Simulation summary

With DFT (PBE), we obtain for rubidium carbonate (space group P21/c) a unit cell volume of 464.9 Å³, a number of formula units Z of 4 and a volume per atom of 19.37 Å³.
Calculations on ScSiSe (space group P-3m1) with r²SCAN+rVV10 yield a unit cell volume of 133.6 Å³, a number of formula units Z of 2 and a volume per atom of 22.27 Å³.
With r2SCAN meta-GGA, we obtain for Zr2Ta2Rh (space group I4/mmm) a cell volume of 186.9 Å³ and a number of formula units Z of 2.
With DFT-LDA, we obtain for Mg2AsBr (space group P3m1) a unit cell volume (12 atoms) of 305.1 Å³.